- KNaSnS2 (C2/m): r²SCAN+rVV10 shifted to the HSE06 gap refractive index at long wavelengths 2.19, electronic permittivity 4.81, refractive index at 589 nm 2.39, birefringence at long wavelengths 0.151, birefringence at 589 nm 0.222, onset of direct absorption at 1 per μm 2.35 eV